Ba3NiO4 (R-3c) by RS-DDH -> total spin moment per formula unit 2.0 μB
HgCoMn2Se4 (Pmn2_1) by r2SCAN meta-GGA -> net moment 7.00 μB/formula unit
LuPO4 (P6222) by r2SCAN meta-GGA -> magnetic moment per formula unit 0.00 μB
NaLi2MoF6 (R-3) by DFT-LDA (remark: another spin order may be lower) -> net magnetic moment 3.0 μB/formula unit
cubic cadmium fluoride by r²SCAN+rVV10 -> net magnetic moment 0.00 μB per formula unit
scheelite-type sodium lanthanum tungstate (I-4) by HSE06+D3 -> net magnetic moment 0.00 μB per formula unit
Co2RuSn (Fm-3m) by r2SCAN meta-GGA -> total spin moment per formula unit 5.08 μB
MgIn3SnP5 (Cm) by r²SCAN+rVV10 -> total magnetic moment 0.00 μB per formula unit
MnRu2PtNi4 (P4/mmm) by r2SCAN meta-GGA (remark: another spin order may be lower) -> net magnetic moment per formula unit 10.71 μB
Hf4N3 (R3m) by r2SCAN meta-GGA -> total spin moment 0.68 μB per formula unit
NaAgBr3 (P21/c) by r2SCAN meta-GGA -> total magnetic moment per formula unit 0.00 μB
MnNbO4 (P2/c) by DFT (PBEsol) (remark: not the ground state) -> net moment 4.00 μB per formula unit
thulium monosulfide (TmS) (Fm-3m) by PBEsol+SOC (remark: other calculations of this phase find no net moment) -> net magnetic moment 1.01 μB/formula unit
UPtGe (P6_3/mmc) by r2SCAN meta-GGA -> magnetic moment 0.00 μB/formula unit
PdTa2Se6 (C2/m) by DFT (PBE) -> net moment per formula unit 0.00 μB
Y7Sn3C2 (I4/mmm) by r2SCAN meta-GGA -> total spin moment per formula unit 0.00 μB
FePdTe4 (P2/m) by r2SCAN meta-GGA (remark: other calculations of this phase find no net moment) -> magnetic moment per formula unit 1.21 μB
K3BiO3 (P2_13) by r²SCAN+rVV10 -> magnetic moment 0.00 μB/formula unit
RuIrO4 (I4_1md) by r2SCAN meta-GGA -> magnetic moment 0.00 μB per formula unit
Ni3Cd (I4/mmm) by BEEF-vdW (remark: another spin order may be lower) -> magnetic moment 0.89 μB per formula unit
RbIF6 (P63mc) by DFT (PBE) -> total spin moment 0.00 μB per formula unit
lithium iron(III) oxide (LiFeO2) (Pnma) by r²SCAN+U -> net magnetic moment 0.00 μB per formula unit
Th2Mo2O7 (Fd-3m) by r²SCAN+U -> net moment 0.00 μB per formula unit
Sr2MnPtO6 (P4/mmm) by LAK (remark: another spin order may be lower) -> net moment per formula unit 3.14 μB
K2TcI6 (P21/c) by r²SCAN+rVV10 -> net magnetic moment 0.00 μB per formula unit
Pd3HgTlPb (P-6m2) by r2SCAN meta-GGA -> total spin moment 0.00 μB/formula unit
titanium orthosilicate (TiSiO4) (Cmmm) by HSE06 hybrid DFT -> magnetic moment per formula unit 0.00 μB
Hf5TaPd8 (P4/mmm) by r2SCAN meta-GGA -> total magnetic moment 0.00 μB per formula unit
Sr3Os2O9 (R-3m) by DFT (PBE) -> total magnetic moment 0.00 μB per formula unit
PbBi2O6 (P-31m) by r2SCAN meta-GGA -> total magnetic moment per formula unit 0.00 μB
RbBeSb (P4/nmm) by r2SCAN meta-GGA -> total spin moment 0.00 μB/formula unit
Ti2O3F2 (C2/c) by PBE0 -> net moment 0.00 μB per formula unit